Simulation summary

## VSnSe₄ [P-3m1, no. 164]
PBE+D3(BJ) results
volume of the unit cell: 134.3 Å³
number of formula units Z: 1